Simulation summary

Compound; Space group; Theory; Remark; Mean clamped-ion dielectric constant; Long-wavelength index of refraction (isotropic average)
GeN; Pnnm; PBEsol; doubtful; 6.890; 2.625